Task: estimate the PBEsol result for CoWP2 [P63/mmc].
Answer: calculated band gap E<sub>g</sub> 0.00 eV

Task: estimate the PBEsol result for Ag<sub>8</sub>Cd [No. 139].
Answer: ΔH<sub>f</sub> -0.03 eV atom⁻¹

Task: estimate the r2SCAN+rVV10, against HSE06's band edges result for a substitutional nitrogen impurity at the oxygen site (N<sub>O</sub>) in C2A [No. 46].
Answer: min(E<sub>T</sub> − E<sub>V</sub>, E<sub>C</sub> − E<sub>T</sub>) for the deepest defect level 2.00 eV, donor depth below E<sub>c</sub> 4.62 eV, acceptor CTL w.r.t. VBM 2.00 eV and acceptor-related emission peak energy 2.12 eV

Task: estimate the r²SCAN result for Sn<sub>3</sub>W(PO<sub>4</sub>)<sub>6</sub> [No. 146] (temperature: 300 K).
Answer: median heat-carrier speed 2.4 km s⁻¹